Calculated properties

crystal; space group; case; method; longest P bond length in the first coordination shell [Å]; strain averaged over the two transverse directions [%]
ordered In0.4Ga0.6P0.8Sb0.2; Cm; [010] axis strained uniaxially by +1.2%; r2SCAN; 2.565; -0.289
Al4GaBP6; Cm; [010] axis strained uniaxially by +1%; r2SCAN; 2.429; -0.207